Calculated properties

LiZnAs (Cmc21) by vdW-DF2 => cell volume 230.4 Å³, number of formula units Z 4, volume per atom 19.20 Å³
Xe (Im-3m) by r²SCAN+D3(BJ) => unit cell volume (2 atoms) 125.9 Å³
La₂OS₂ (P4/nmm) by vdW-DF-C09 => unit cell volume 233.4 Å³, number of formula units Z 2
β-PtO₂ by r²SCAN => unit-cell volume 64.77 Å³, number of atoms in the cell 6
ScZr (P-6m2) by r²SCAN => unit-cell volume 47.92 Å³, number of formula units Z 1, volume per atom 23.96 Å³
ZrTi₆PtSi₈ (Pm) by GGA-PBEsol => unit cell volume (16 atoms) 237.9 Å³
Zr₃V₃N₄ (R32) by HSE => unit cell volume (hexagonal axes) 353.5 Å³, number of atoms in the cell 30, volume per atom 11.78 Å³
IrCuAl2 (Cmme) by r²SCAN => unit cell volume (16 atoms) 212.6 Å³
SiP₂ (P-3m1) by r²SCAN => unit cell volume 45.36 Å³, number of formula units Z 1
Au₄Ag₄Ge (I4/mmm) by GGA-PBEsol => unit-cell volume 303.8 Å³, number of formula units Z 2
LaMnFeCrN4 (Pmm2) by r²SCAN => conventional cell volume (Z = 1) 88.32 Å³
Al₃GaP₄ (P-43m) by PBEsol+D3(BJ) => unit cell volume 160.9 Å³, number of atoms in the cell 8
PbSi₂N₄ (Cc) by GFN1-xTB (tight binding) => volume of the conventional unit cell (Z = 4) 346.4 Å³
WO₃ (P6mm) by r²SCAN => unit cell volume (12 atoms) 182.2 Å³
Sn3VSe3Te5 (P3m1) by r²SCAN+rVV10 => cell volume 332.9 Å³, number of formula units Z 1
NbNiSi (Imma) by HSE => cell volume 154.9 Å³, number of atoms in the cell 12, volume per atom 12.91 Å³